We ran r2SCAN, quasi-harmonic to first order, at constant pressure, with the electrons' part, if any on Ga3In2Y3O12 (Ia-3d, No. 230) and found that its heat capacity at constant pressure at 300 K (r2SCAN) is 392 J/(mol K).

We ran DFT (r2SCAN) on MgSiF6 (R-3, No. 148) and found that its molar heat capacity at constant volume at 50 K is 19.2 J/(mol K), its molar heat capacity at constant volume at 100 K is 54.4 J/(mol K), its molar heat capacity at constant volume at 200 K is 112.8 J/(mol K), its molar heat capacity at constant volume at 298 K is 146.4 J/(mol K), its molar heat capacity at constant volume at 600 K is 182.4 J/(mol K) and its molar heat capacity at constant volume at 1000 K is 192.8 J/(mol K).